Within r2SCAN, La13Sc3 in Amm2 is found to have an electron count per formula unit in the interstitial region of 0.04.
Within r2SCAN, Y5Au2Sb in I4/mcm is found to have an electron count per formula unit in the interstitial region of 0.27.
Within r2SCAN, La3Hg2 in I4/mmm is found to have an electron count per formula unit in the interstitial region of 0.02.
La7Ge3 in P63mc was studied in r2SCAN, where its electron count per formula unit in the interstitial region equals 0.08.
Mg14ZrBi in P-6m2 was studied in r2SCAN, where its electron count per formula unit in the interstitial region equals 0.18.
Sc6O2N in R-3 was studied in r2SCAN, where its electron count per formula unit in the interstitial region equals 0.19.
Ca3Si in Pnma was studied in r2SCAN, where its electron count per formula unit in the interstitial region equals 0.87.
Within r2SCAN, Sc13Ag2 in P-1 is found to have an electron count per formula unit in the interstitial region of 0.99.
Within r2SCAN, NdScSi in I4/mmm is found to have an electron count per formula unit in the interstitial region of 0.09.
Sc5GaGe2 in I4/mcm was studied in r2SCAN, where its electron count per formula unit in the interstitial region equals 0.23.
Sc2N in P63mc was studied in r2SCAN, where its electron count per formula unit in the interstitial region equals 0.34.
Within r2SCAN, Sr9In3O2 in P-3m1 is found to have an electron count per formula unit in the interstitial region of 0.51.
Within r2SCAN+rVV10, Y3InO in P1 is found to have an electron count per formula unit in the interstitial region of 0.16.
Within r2SCAN, CaLa12Ni6 in Im-3 is found to have an electron count per formula unit in the interstitial region of 0.50.
Sc5Zr3 in Pmn21 was studied in r2SCAN, where its electron count per formula unit in the interstitial region equals 0.18.
Within r2SCAN, Ba3SrAg in P21/m is found to have an electron count per formula unit in the interstitial region of 0.09.